Calculated properties

Compound	Symmetry	Theory	Remark	E_onset (direct absorption, α = 1/μm) [eV]	Calculated absorption onset energy minus bandgap [eV]	E_onset (direct absorption, α = 10/μm) [eV]	α_dir(589 nm) [per μm]	Ideal PCE at 0.5 μm absorber thickness (direct transitions only) [%]
ordered Sr₀.₅Ca₀.₅TiO₃	Pmc2₁	r2SCAN shifted to the HSE06 gap	-	4.13	0.26	4.38	0.00	0.0
Li₅V(PO₄)₂F₂	P2₁/c	r2SCAN+U shifted to the HSE06 gap	-	5.21	1.60	5.27	0.00	0.1
Pb3O2Br2	Pnma	r2SCAN+rVV10 shifted to the HSE06 gap	-	3.40	0.23	4.10	0.00	1.8
Ca₂MnI₆	R3̄	r2SCAN+U+rVV10 shifted to the HSE06 gap	-	4.42	0.21	4.81	0.00	0.0
BeCoI4	I-4	r2SCAN+U+rVV10 shifted to the HSE06 gap	-	3.16	0.13	3.27	0.00	3.0
C₂H₈N₆O₂	Pna2₁	r2SCAN+rVV10 shifted to the HSE06 gap	-	6.87	0.12	7.05	0.00	0.0
Li2TlCeBr6	R3	r2SCAN+U shifted to the HSE06 gap	-	5.03	0.65	5.99	0.00	0.0
C₁₁H₁₄N₂O₆S	P2₁	r2SCAN+rVV10 shifted to the HSE06 gap	-	4.74	0.00	4.79	0.00	0.0
LiPbBiCl6	P-31c	r2SCAN+rVV10 shifted to the HSE06 gap	-	3.96	0.06	4.44	0.00	0.0
BaB₄O₇	Pmn2₁	r2SCAN shifted to the HSE06 gap	-	9.13	0.40	9.56	0.00	0.0
C₁₈H₂₀Ag₂N₄O₆S₂	P1̄	r2SCAN+rVV10 shifted to the HSE06 gap	-	3.87	0.22	4.78	0.00	0.3
C₃H₃N₃O₂	P2₁/c	r2SCAN+rVV10 shifted to the HSE06 gap	-	3.39	0.01	3.54	0.00	1.7
Li₂RuCdH₆	Cm	r2SCAN shifted to the HSE06 gap	-	4.35	0.56	5.00	0.00	0.0
NaCN₂H	Pbcm	r2SCAN shifted to the HSE06 gap	-	6.56	1.00	7.05	0.00	0.0
Rb₆I₂BrCl₃	C2/m	r2SCAN+rVV10 shifted to the HSE06 gap	-	5.08	0.15	6.19	0.00	0.0
Rb3PrAc2Se6	C2/m	r2SCAN+rVV10 shifted to the HSE06 gap	4f levels left out	3.34	0.29	3.48	0.00	2.1